Simulation summary

* AlCsTe₃ (space group P2₁/c, #14): r2SCAN+rVV10 second-order elastic constant C46 1.9 GPa
* P (space group P2/m): r2SCAN+rVV10 second-order elastic constant C11 56.5 GPa, second-order elastic constant C12 40.6 GPa, second-order elastic constant C13 -0.9 GPa, second-order elastic constant C22 210 GPa, second-order elastic constant C23 1.9 GPa, second-order elastic constant C33 43.2 GPa
* FeCuBaF₇ (space group Cc, #9): r2SCAN+U second-order elastic constant C11 120 GPa, second-order elastic constant C12 40.9 GPa, second-order elastic constant C13 47.8 GPa, second-order elastic constant C22 105 GPa, second-order elastic constant C23 56.1 GPa, second-order elastic constant C33 82.1 GPa
* ScRu2 (space group P63/mmc): DFT-r2SCAN second-order elastic constant C11 287 GPa, second-order elastic constant C12 181 GPa, second-order elastic constant C13 163 GPa, second-order elastic constant C33 267 GPa, second-order elastic constant C44 48.3 GPa